Computed values

## La$_{6}$SbP$_{2}$Se$_{3}$(11$\bar{2}$) surface in C2/m, outermost layer La$_{6}$SbP$_{2}$Se$_{3}$, subsurface La$_{6}$SbP$_{2}$Se$_{3}$
r²SCAN+rVV10 results
scalar surface stress ½ Tr f (positive if tensile): 1.0 N/m

## La$_{2}$Zn$_{6}$Ge$_{3}$(10$\bar{1}$0) surface in P$\bar{6}$2m, outermost layer Ge, subsurface La
r2SCAN meta-GGA results
scalar surface stress ½ Tr f (positive if tensile): 0.2 N/m

## NdGa$_{2}$(10$\bar{1}$0) surface in P6/mmm, outermost layer a half layer of Nd, subsurface Ga
r2SCAN meta-GGA results
scalar surface stress ½ Tr f (positive if tensile): 0.3 N/m

## AgZnNiF6 in C2/c, (010) surface, ending in Zn over 2 F and NiF2
r²SCAN+U results
scalar surface stress ½ Tr f (positive if tensile): -0.1 N/m

## LaCuS2 in P21/c, (011) surface, ending in Cu over S
r2SCAN meta-GGA results
scalar surface stress ½ Tr f (positive if tensile): 0.7 N/m

## YNi$_{2}$P$_{2}$(001) surface in I4/mmm, outermost layer a half layer of Y, subsurface P
r2SCAN meta-GGA results
scalar surface stress ½ Tr f (positive if tensile): 2.0 N/m

## CaGe(001) surface in Cmcm, outermost layer a half layer of CaGe, subsurface CaGe
r2SCAN meta-GGA results
scalar surface stress ½ Tr f (positive if tensile): 1.3 N/m

## Ba$_{2}$BiAlS$_{5}$(010) surface in Pnma, outermost layer Ba, subsurface S
r²SCAN+rVV10 results
scalar surface stress ½ Tr f (positive if tensile): 0.1 N/m

## SrAu$_{2}$(011) surface in Imma, outermost layer Au, subsurface SrAu
r2SCAN meta-GGA results
scalar surface stress ½ Tr f (positive if tensile): 0.3 N/m

## Sr2SiS4 in P21/m, (001) surface, ending in Sr over S
r2SCAN meta-GGA results
scalar surface stress ½ Tr f (positive if tensile): 0.2 N/m

## YVOSe$_{2}$(001) surface in C2/m, outermost layer a half layer of V, subsurface Se
r2SCAN meta-GGA results
scalar surface stress ½ Tr f (positive if tensile): 1.3 N/m

## rhodium monoboride(10$\bar{1}$2) surface in P6$_{3}$/mmc, outermost layer Rh, subsurface 2 B
r2SCAN meta-GGA results
scalar surface stress ½ Tr f (positive if tensile): 4.2 N/m

## FeNi$_{8}$(100) surface in I4/mmm, outermost layer 3 Ni, subsurface FeNi$_{2}$
r2SCAN meta-GGA results
scalar surface stress ½ Tr f (positive if tensile): 2.0 N/m

## SrCu$_{2}$SiS$_{4}$(001) surface in I$\bar{4}$2m, outermost layer a half layer of Cu, subsurface 2 S
r2SCAN meta-GGA results
scalar surface stress ½ Tr f (positive if tensile): 0.3 N/m

## SrLaZn2Si2 in P-3m1, (10-11) surface, ending in half a plane of La over Zn
r2SCAN meta-GGA results
scalar surface stress ½ Tr f (positive if tensile): 0.4 N/m

## LuTiSi in P4/nmm, (100) surface, ending in LuTiSi over LuTiSi
r2SCAN meta-GGA results
scalar surface stress ½ Tr f (positive if tensile): 1.4 N/m